DFT results

With rev-vdW-DF2, we obtain for ClF3 (space group Cmc21) (remark: doubtful) a cell volume V of 243.3 Å³ and a number of atoms in the cell of 16.
Calculations on CaClI (space group C2/m) with SevenNet-l3i5+D3(BJ) (machine-learned potential) yield a cell volume V of 404.5 Å³, a number of formula units Z of 4 and a volume per atom of 33.71 Å³.
Calculations on ZrSn3O8 (space group P21212) with r²SCAN yield a cell volume V of 289.4 Å³ and a number of formula units Z of 2.
Calculations on GaAl2As3 (space group P3m1) with PET-OMat-S (machine-learned potential) yield a cell volume V of 141.8 Å³ and a number of atoms in the cell of 6.
With PBE+U, we obtain for LiCu2VO3 (space group Pnnm) a cell volume V of 335.4 Å³ and a number of formula units Z of 4.
With MS2, we obtain for Pb2O3 (space group P21/c) a cell volume V of 309.6 Å³ and a number of atoms in the cell of 20.
Calculations on Co16SnSi15 (space group R3) with r²SCAN yield a cell volume V (hexagonal axes) of 1040 Å³ and a number of formula units Z of 3.
With r²SCAN, we obtain for CuTiPS5 (space group P-1) a cell volume V of 705.9 Å³, a number of atoms in the cell of 32 and a volume per atom of 22.06 Å³.
With PET-OMat-S (machine-learned potential), we obtain for Ba3SrZn2As2Sb2 (space group Pm) a cell volume V of 350.8 Å³ and a number of formula units Z of 1.
Calculations on Y5RhAu4 (space group P4/mmm) with r²SCAN yield a cell volume V of 224.1 Å³ and a number of formula units Z of 1.
With PBEsol, we obtain for TiSi2O6 (space group C2) a cell volume V (18 atoms) of 264.3 Å³ and a volume per atom of 14.69 Å³.
Calculations on AlIn3P2Sb2 (space group Cm) with PET-MAD-S 1.6 (machine-learned potential) yield a cell volume V of 458.2 Å³ and a number of formula units Z of 2.